Q: What does DFT-LDA give for a (100)-oriented slab of dititanium carbide (thickness ~10 Å, Ta replacing the outermost Ti atoms)?
A: The electron work function is 3.77 eV.

Q: What does r2SCAN meta-GGA give for cubic Ba2EuReO6 (111) (space group Fm-3m) (terminated by half a layer of Eu over Ba)?
A: The electron work function is 1.91 eV.

Task: estimate the r2SCAN meta-GGA result for monoclinic ordered Hf2.5Zr0.5C2 (001) (space group C2/m).
Answer: electron work function 3.26 eV

Task: estimate the r2SCAN meta-GGA result for a (110)-oriented slab of Pd2AgSb (thickness: approx. 9 Å, indexing: ordered cell, substitution: Au for outermost Ag).
Answer: electron work function 4.89 eV

Task: estimate the GGA-PBEsol result for tetragonal Zr4N3 (100) (space group I4/mmm) (film thickness 9.1 Å).
Answer: electron work function 2.80 eV

Task: estimate the r2SCAN meta-GGA result for the (0001) surface of Bi2NiGaO6 (space group R3) (ending in Bi over 3 O).
Answer: electron work function 4.02 eV

Q: What does r2SCAN meta-GGA give for orthorhombic Sc2SbSe (101) (space group Pmmn) (terminated by SbSe over 2 Sc)?
A: The electron work function is 4.22 eV.

Q: What does r2SCAN meta-GGA give for the (311) surface of MgPt2 (space group Fd-3m)?
A: The electron work function is 4.59 eV.